DFT results

r2SCAN meta-GGA gives the (01-18) surface plane of rhombohedral Ti5Sn2C3 (R-3m) a WF of 3.5 eV.